Computed values

formula	symmetry	theory	result
BaIrRhP2	I-4m2	PBEsol	formation enthalpy -1.0 eV atom⁻¹
monoclinic Ag2 Au3 Pt2	C2/m	r2SCAN	formation enthalpy 0.0 eV atom⁻¹
tetragonal Al1 Sc2 Ti1	P4/mmm	r2SCAN	plasma energy 3.09 eV; root-mean-square Fermi velocity 3.51 ×10⁵ m/s; resistivity–mean free path product (ρλ) 18.7 ×10⁻¹⁶ Ω m²; lowest free-carrier plasma energy 2.84 eV; plasma frequency along the direction where it is highest 3.54 eV; ρ0λ along the best axis 14.0 ×10⁻¹⁶ Ω m²
Ti5RuRh4	P4/mmm	r2SCAN	elastic shear modulus 40.8 GPa; elastic modulus 115 GPa; Poisson's ratio σ 0.41; mass per unit volume 8.51 g/cc; hydrostatic bulk modulus 210 GPa; A^U 4.5